Calculated properties

Compound  Symmetry  Theory  Remark  Net moment [μB/formula unit]
Mg4Co7Ge  P-3m1, trigonal  r²SCAN  the magnetic order is undecided  0.00
Co4Cu5  I4/mmm  r²SCAN  another spin order may be lower  7.43
YMn2Pd9  P4/mmm, tetragonal  r²SCAN  -  0.00
Na3GdMn3O3(AsO4)3  P63/m  r²SCAN+U  -  19.0
LiLaW2O8  P-1, triclinic  r²SCAN  -  0.00
Cu2In3Sn  R3m, rhombohedral  r²SCAN  -  0.00
Cs4Sb2O5  Cm  r²SCAN  -  0.00
Cs2LiFeF6  Pnnm, orthorhombic  r²SCAN+U  the magnetic order is undecided  0.00
Ag2TeBr6  R-3, rhombohedral  r²SCAN+D4  -  0.00
Pu2Rh2In  P4/mbm, tetragonal  LDA  -  9.58
Ti4ZnN2  Cmcm, orthorhombic  r²SCAN  -  0.00
MgCr2O4  Cmcm  BEEF-vdW  in its own antiferromagnetic order  0.00
Mn3HgS2Se2  R3m, rhombohedral  LDA  another spin order may be lower  14.90
Co3Al2Fe  P-3m1, trigonal  r²SCAN+rVV10  -  5.13
Ga8BiAs7  F-43m, cubic  r²SCAN  -  0.00
YMnGa  P4/nmm, tetragonal  r²SCAN  -  0.00